cubic zirconium nitride | revPBE | conventional cell volume 98.44 Å³ | number of formula units Z 4
Tb4GeSi3 (Pmm2) | r2SCAN | unit cell volume 176.7 Å³ | number of atoms in the cell 8
wulfenite (lead molybdate) (I41/a) | r2SCANh | unit cell volume 357.4 Å³ | number of atoms in the cell 24
AlScLuYO6 (R3) | MACE-MPA-0 (machine-learned potential) | unit-cell volume (hexagonal axes) 363.2 Å³ | number of formula units Z 3